Calculated properties

Crystal & Space group & Theory & Theoretical minimum direct band gap [eV] \\
\hline
boehmite (AlO(OH)) & Cmc2_1, No. 36 & HSE06 hybrid DFT & 7.24 \\
KCuSe & P63/mmc & r2SCAN+rVV10 & 0.64 \\